Calculated properties

Calculations on CsCl-type LaAg in Pm-3m, cubic with DFT (r2SCAN) yield a distance to the convex hull of 8 meV/atom, a cohesive energy of 3.66 eV/atom, a DOS(EF) of 0.75 per eV per atom, a Sommerfeld constant without mass enhancement of 3.52 mJ/(mol K²) and a volumetric mass density of 7.37 g/cm^3. In the lab, it shows a Sommerfeld coefficient of 9.9 mJ/(mol K²).
With DFT (r2SCAN), we obtain for MgScPtCu in F-43m, cubic a lowest optical phonon frequency at Γ (imaginary shown as negative) of 95.06 1/cm, an average linear thermal expansion coefficient at 300 K of 13.91 10⁻⁶/K, a mean Gruneisen parameter ⟨γ⟩ (300 K) of 1.979, a Cp (300 K) of 97.56 J/(mol K) and an entropy at 298.15 K of 144.08 J/(mol K).
Calculations on Cu2GeS3 in Imm2, orthorhombic with PET-OMAD-S (machine-learned potential) yield a lowest optical phonon frequency at Γ (imaginary shown as negative) of 68.62 1/cm, an average linear thermal expansion coefficient at 300 K of 8.618 10⁻⁶/K, a mean Gruneisen parameter ⟨γ⟩ (300 K) of 1.018, a Cp (300 K) of 136.80 J/(mol K) and an entropy at 298.15 K of 187.86 J/(mol K). Experimentally, Cu2GeS3 (Cc) has a standard entropy of 189 J/(mol K) (298 K, EMF). Experimentally, Cu2GeS3 (high-temperature, F-43m) has a linear thermal expansion coefficient of 7.2 10⁻⁶/K (300 K) and a heat capacity of 151 J/(mol K) (300 K).
With r2SCAN, harmonic, at constant volume, we obtain for Cs3Bi4 in Immm, orthorhombic a constant-volume heat capacity at 298 K (r2SCAN, harmonic approximation) of 173.6 J/(mol K).